ordered Gd3Ta0.25Nb0.75O7 [C2/m, monoclinic] | DFT (r2SCAN) | ΔEf -3.59 eV per atom
YPdIn4 [Cmcm, orthorhombic] | DFT (r2SCAN) | mean Bader basin volume V_Bader of Y 18.2 Å^3 | mean Bader basin volume V_Bader of Pd 22.0 Å^3 | mean Bader basin volume V_Bader of In 24.4 Å^3